Calculated properties

Q: What does PBE+D2 give for Si3As4 in P63/m?
A: The volume of the conventional unit cell (14 atoms) is 349.2 Å³.

Task: estimate the r²SCAN+rVV10 result for Ca2SeAt2 in R-3m.
Answer: volume of the conventional unit cell (hexagonal axes) 528.6 Å³, number of formula units Z 3 and volume per atom 35.24 Å³

Q: What does r2SCAN give for Mn₄Co₈Pb₃Si in R-3m?
A: The volume of the conventional unit cell (hexagonal axes, 48 atoms) is 633.8 Å³.

Task: estimate the PBEsol result for TiWTe₈ in P422.
Answer: volume of the conventional unit cell 277.5 Å³ and number of formula units Z 1